Ca₂Ni₃Sn (space group No. 166) / r2SCAN meta-GGA / E_hull 136 meV/atom / E_coh 3.81 eV per atom / density of states at the Fermi energy 0.57 per eV per atom / bare electronic specific heat coefficient γ 8.10 mJ/(mol K²) / density ρ 5.90 g/cm3 / formation energy per atom including spin-orbit coupling -0.247 eV per atom